{"compound": "monoclinic Cu(CO)(HF)(BF4)", "space_group": "P2_1/m, #11", "system": "(0 1 1)-oriented surface", "method": "r2SCAN+U+rVV10", "surface energy [J/m2]": 0.2}
{"compound": "triclinic C7H9N2NaO6", "space_group": "P-1, #2", "system": "electron transport", "method": "HSE06 + spin-orbit coupling", "remark": "The electrons are so heavy that they may hop rather than move in bands, which the calculation assumes", "Seebeck coefficient at 600 K (doping 1e+18 per cm³) [μV/K]": -788, "Seebeck coefficient at 600 K (doping 1e+19 per cm³) [μV/K]": -589, "Seebeck coefficient at 600 K (doping 1e+20 per cm³) [μV/K]": -391, "Seebeck coefficient at 600 K (doping 1e+21 per cm³) [μV/K]": -191}
{"compound": "orthorhombic GaCaF5", "space_group": "P2_12_12_1, #19", "method": "r2SCAN shifted to the HSE06 gap", "onset of direct absorption at 1 per μm [eV]": 8.61, "calculated onset above band gap [eV]": 0.17, "onset of direct absorption at 10 per μm [eV]": 9.36, "direct absorption at 589 nm [per μm]": 0.00, "efficiency of an ideal solar cell 0.5 μm thick by direct absorption [%]": 0.0}
{"compound": "tetragonal Sn4PdRh3La2", "space_group": "P-4m2, #115", "method": "r²SCAN", "density [g/cm³]": 8.77}
{"compound": "monoclinic Pd8Sb2S", "space_group": "C2/m, #12", "method": "r²SCAN", "interband ε2 (3 eV)": 11, "interband ε2 (5 eV)": 6.3}
{"compound": "hexagonal WC", "space_group": "P-6m2", "method": "r²SCAN", "states at the Fermi level [per eV per atom]": 0.14}
{"compound": "orthorhombic Al2Cs2As2O7", "space_group": "Imm2, #44", "method": "r²SCAN", "strongest infrared line [cm-1]": 736, "strongest infrared line's intensity [km/mol]": 2176, "total infrared intensity [km/mol]": 7252, "highest polar longitudinal frequency [cm-1]": 965}
{"compound": "double perovskite BiNdSr2O6 (0 0 1)", "system": "on: anion", "method": "r²SCAN", "adsorption energy of H on an anion [eV]": -1.57}
{"compound": "monoclinic CdCu2GeTe2Se2", "space_group": "C2, #5", "method": "r2SCAN + spin-orbit coupling", "remark": "The undoped crystal's own electrons and holes change the coefficient by 10 μV/K or more up to 10¹⁸ per cm³ at 300 K, up to 10¹⁹ at 600 K and up to 10²⁰ at 900 K, and the second set's often at heavier doping and lower temperature too. Those values, of which some even have their sign reversed, hang on the gap, and on giving electrons and holes the same relaxation time. r2SCAN usually makes a gap too narrow. HSE06 gives these bands a gap of 0.69 eV", "undoped Seebeck coefficient (300 K) [μV/K]": -188, "undoped Seebeck coefficient (600 K) [μV/K]": -130, "undoped Seebeck coefficient (900 K) [μV/K]": -95}
{"compound": "CdGeO3 ilmenite", "method": "r²SCAN", "vibrational free energy (50 K) [meV/atom]": 68, "vibrational free energy (100 K) [meV/atom]": 66, "vibrational free energy (200 K) [meV/atom]": 57, "vibrational free energy (298 K) [meV/atom]": 40, "vibrational free energy (600 K) [meV/atom]": -45, "vibrational free energy (1000 K) [meV/atom]": -214}
{"compound": "rhombohedral BiZr2P", "space_group": "R3m, #160", "method": "r²SCAN", "elastic constant (C11) [GPa]": 180, "elastic constant (C12) [GPa]": 61.7, "elastic constant (C13) [GPa]": 84.0, "elastic constant (C33) [GPa]": 192, "elastic constant (C44) [GPa]": 92.7, "elastic constant (C14) [GPa]": -15.1}
{"compound": "zircon-type LuVO4", "space_group": "I41/amd", "system": "F on O's site, in the growth that favours it most", "method": "r2SCAN with HSE06 band edges", "remark": "further charges may be stable", "formation energy with Fermi level in mid gap [eV]": -0.02}
{"compound": "orthorhombic GaCsSb3As", "space_group": "Pnma, #62", "system": "temperature: 300", "method": "r2SCAN+rVV10", "lattice thermal conductivity in its best direction at 300 K by the Boltzmann equation in r2SCAN [W/(m K)]": 3.76, "mean lattice thermal conductivity with one isotope of each element at 300 K by the Boltzmann equation in r2SCAN [W/(m K)]": 1.87, "share of the heat-carrying phonons' scattering that is by four-phonon collisions at 300 K by the Boltzmann equation in r2SCAN [%]": 12.9, "free path beyond which half of the heat is carried at 300 K by the Boltzmann equation in r2SCAN [nm]": 17.4, "lattice thermal conductivity along a at 300 K by the Boltzmann equation in r2SCAN [W/(m K)]": 0.89, "lattice thermal conductivity along b at 300 K by the Boltzmann equation in r2SCAN [W/(m K)]": 3.76}
{"compound": "orthorhombic VCa3N3", "space_group": "Cmcm, #63", "method": "r²SCAN", "energy of formation [eV/atom]": -1.3}
{"compound": "C12H10Cu2N4O8", "space_group": "P21/c", "method": "r2SCAN+rVV10", "shear modulus [GPa]": 9.3, "Young's modulus [GPa]": 23.7, "Poisson ratio": 0.28, "density [g/cm³]": 2.23, "hydrostatic bulk modulus [GPa]": 16.2, "universal anisotropy index": 0.87}
{"compound": "cubic TbPo", "space_group": "Fm-3m, #225", "method": "r2SCAN+rVV10", "states at the Fermi level [per eV per atom]": 0.63}
{"compound": "orthorhombic Ir2Ni3La", "space_group": "Cmmm, #65", "method": "r²SCAN", "volume [Å³/atom]": 15}
{"compound": "tetragonal InTi", "space_group": "P4/mmm, #123", "method": "r²SCAN", "field gradient Vzz (Ti) [×10²¹ V/m²]": -3.26, "field gradient's asymmetry (Ti)": 0.32, "quadrupole coupling size (Ti) [MHz]": 19.4, "highest NQR line (Ti) [MHz]": 4.12, "field gradient Vzz (In) [×10²¹ V/m²]": -13.0, "field gradient's asymmetry (In)": 0.20}
{"compound": "tetragonal CuPS3", "space_group": "P4_2/mnm, #136", "method": "r²SCAN", "field gradient Vzz (Cu) [×10²¹ V/m²]": -1.21, "field gradient's asymmetry (Cu)": 0.00, "quadrupole coupling size (Cu) [MHz]": 6.45, "highest NQR line (Cu) [MHz]": 3.23, "field gradient Vzz (P) [×10²¹ V/m²]": -2.82, "field gradient's asymmetry (P)": 0.55}
{"compound": "tetragonal Zn2Rh4HfSi", "space_group": "P4/mmm, #123", "method": "GGA-PBEsol", "lowest optical phonon at the zone centre (negative if imaginary) [cm⁻¹]": 105.9, "resistivity from phonons at 300 K (in the basal plane) [μΩ cm]": 16.06, "resistivity from phonons at 300 K (along c) [μΩ cm]": 15.13, "electron-phonon coupling constant λ": 0.200, "electrons' mean free path at 300 K [nm]": 21.20}
{"compound": "hexagonal Al2PtHf6", "space_group": "P-62m, #189", "system": "-3% biaxial strain in the (11-20) plane, other dimensions held", "method": "HISS", "density of states within about 0.2 eV of the Fermi level [states/eV per atom]": 0.493, "energy relative to the unstrained cell [meV/atom]": 37.86, "mean in-plane stress, positive in tension [GPa]": -10.73}
{"compound": "Sr3CaI2Br6", "space_group": "C2/m", "method": "r2SCAN+rVV10", "field gradient Vzz (Ca) [×10²¹ V/m²]": -0.99, "field gradient's asymmetry (Ca)": 0.90, "quadrupole coupling size (Ca) [MHz]": 0.981, "highest NQR line (Ca) [MHz]": 0.192, "field gradient Vzz (I) [×10²¹ V/m²]": 11.8, "field gradient's asymmetry (I)": 0.92}
{"compound": "monoclinic AlPtCa2O6", "space_group": "P2_1/c, #14", "system": "at 600 K", "method": "r²SCAN", "remark": "metallic, and in good metals electrons carry most of the heat; the lattice part leaves out scattering by electrons, so may be too high", "lattice thermal conductivity (a) [W/(m K)]": 3.7, "lattice thermal conductivity (b) [W/(m K)]": 3.9, "lattice thermal conductivity (c) [W/(m K)]": 4.2}
{"compound": "monoclinic NbCaSr2O6", "space_group": "P2_1/c, #14", "method": "r²SCAN", "quadrupole coupling size (Ca) [MHz]": 1.22, "highest NQR line (Ca) [MHz]": 0.249, "field gradient Vzz (Nb) [×10²¹ V/m²]": -2.00, "field gradient's asymmetry (Nb)": 0.94, "quadrupole coupling size (Nb) [MHz]": 15.5, "highest NQR line (Nb) [MHz]": 2.38}